Calculated properties

- rhombohedral Ga5NAs3Sb in R3m: PET-OMat-S (machine-learned potential) bulk modulus K 58 GPa
- tetragonal barium technetium oxide BaTcO4 in I41/a: r2SCAN shifted to the HSE06 gap calculated blueshift of the absorption onset from the bandgap 0.23 eV, E_onset (direct absorption, α = 10/μm) 1.93 eV, optical absorption coefficient for vertical transitions at a wavelength of 589 nm 4.4 per μm, ideal solar cell efficiency for a 0.5 μm thick absorber with direct absorption only 14.9 %